DFT results

Within r²SCAN+rVV10, BaPtBi intermetallic in P6₃/mmc is found to have a net spin moment (with spin-orbit coupling) of 0.15 μB per formula unit.
Within r²SCAN, ScHf₂Co intermetallic in Cmcm is found to have a net spin moment (with spin-orbit coupling) of 0.27 μB per formula unit.